First-principles data

SG4 predicts that Hg2Mo2Ni3Ir (I4mm) has a conventional cell volume of 230.2 Å³ and a number of formula units Z of 2.
r²SCAN+U gives Cu4VO4 (Pban) a conventional cell volume (Z = 2) of 194.9 Å³.
r²SCAN gives MgSnSTe (Amm2) a conventional cell volume (Z = 2) of 213.7 Å³.
r²SCAN gives In2W2O5 (P2_1) a conventional cell volume of 541.8 Å³, a number of formula units Z of 4 and a volume per atom of 15.05 Å³.
r²SCAN gives SrCo2H6 (P63/mcm) a conventional cell volume of 163.8 Å³ and a number of formula units Z of 2.
MACE-MPA-0 (machine-learned potential) predicts that Li3NpS4 (Pmmm) has a conventional cell volume of 154.4 Å³, a number of formula units Z of 1 and a volume per atom of 19.30 Å³.
r²SCAN+D3(BJ)-ATM gives CaPdTeO6 (P312) a conventional cell volume of 115.4 Å³ and a number of formula units Z of 1.
r²SCAN predicts that In2Al5P4As3 (R3m) has a conventional cell volume (hexagonal axes) of 962.3 Å³ and a number of atoms in the cell of 42.
PBE predicts that magnesium silicide (Fm-3m) has a conventional cell volume of 257.0 Å³ and a number of atoms in the cell of 12.
r²SCAN+D3(BJ)-ATM gives SnCuO2 (P4mm) (remark: doubtful: it relaxed to a cell whose proportions differ from the given one's by over 8%) a conventional cell volume (Z = 1) of 64.82 Å³.
r²SCAN gives NbWMn6 (P4/mmm) a conventional cell volume (8 atoms) of 118.5 Å³.
r²SCAN+rVV10 gives K3Bi3Te2SSe3 (Cm) a conventional cell volume of 756.8 Å³ and a number of formula units Z of 2.
r²SCAN predicts that HfZrCTe (P-3m1) has a conventional cell volume of 143.1 Å³ and a number of atoms in the cell of 8.
r²SCAN+rVV10 gives C8H16Cl2O2Pt (C2/c) a conventional cell volume of 1158 Å³, a number of formula units Z of 4 and a volume per atom of 9.980 Å³.
r²SCAN gives ZnCdGeSiAs4 (I-4) a conventional cell volume (16 atoms) of 372.9 Å³.
N12 predicts that Ga5P3Sb2 (R3m) has a conventional cell volume (hexagonal axes) of 692.9 Å³, a number of formula units Z of 3 and a volume per atom of 23.10 Å³.
PET-OMAD-S (machine-learned potential) predicts that TaNbRu2 (P4/mmm) has a conventional cell volume of 62.23 Å³ and a number of formula units Z of 1.
SCC-DFTB (tight binding) predicts that elemental silver (R-3m) has a conventional cell volume (hexagonal axes) of 173.6 Å³ and a number of atoms in the cell of 9.
r²SCAN+U gives CrV2O5 (Cmc2_1) a conventional cell volume of 352.0 Å³ and a number of formula units Z of 4.
r²SCAN gives Li2(BF4)F (I4_1/amd) a conventional cell volume of 316.5 Å³ and a number of atoms in the cell of 32.
PBE gives Ta3WMo2N2 (P4mm) a conventional cell volume of 109.0 Å³, a number of formula units Z of 1 and a volume per atom of 13.63 Å³.
PBEsol predicts that ordered Ta0.5Nb0.5NiAl2 (Cm) has a conventional cell volume of 230.6 Å³ and a number of atoms in the cell of 16.
r²SCAN predicts that CsCuPu2S4 (Cmcm) has a conventional cell volume (32 atoms) of 815.0 Å³ and a volume per atom of 25.47 Å³.
rev-vdW-DF2 predicts that SnTaVS6 (Cm) has a conventional cell volume (18 atoms) of 359.3 Å³ and a volume per atom of 19.96 Å³.
r²SCAN predicts that Sc2SnTe (R-3m) has a conventional cell volume (hexagonal axes) of 309.7 Å³ and a number of formula units Z of 3.
PBE gives LuNiC2 (Amm2) a conventional cell volume (8 atoms) of 93.04 Å³.
SevenNet-0 (machine-learned potential) predicts that cubic KCdF3 (Pm-3m) has a conventional cell volume (Z = 1) of 89.61 Å³.
vdW-DF2 predicts that Cu2SiSe2S (Cmc21) has a conventional cell volume (24 atoms) of 530.8 Å³.
BEEF-vdW predicts that Ga4AlBAs4Sb2 (Cm) has a conventional cell volume of 578.8 Å³, a number of formula units Z of 2 and a volume per atom of 24.12 Å³.
PBEsol gives BaSrAu4Sn4 (P4mm) a conventional cell volume (10 atoms) of 250.3 Å³.
HSE06+D3 predicts that Nb2W2O11 (R-3m) has a conventional cell volume (hexagonal axes, 45 atoms) of 703.1 Å³.
PET-OMat-S (machine-learned potential) predicts that ordered Ga0.5Al1.5NSb (Cmm2) has a conventional cell volume of 307.7 Å³, a number of atoms in the cell of 16 and a volume per atom of 19.23 Å³.